## TlPb2Ta3O10 (thallium lead tantalum oxide) (Pmm2, No. 25)
DFT (r2SCAN) results
r2SCAN-calculated ε_inf: 5.02